1. Nb3Sb2Te5 (space group I-43m), temperature: 300: HSE06 lattice thermal cond. κ_latt ∥ c (T = 300 K, HSE06, Boltzmann eq.) 11.71 W/(m·K)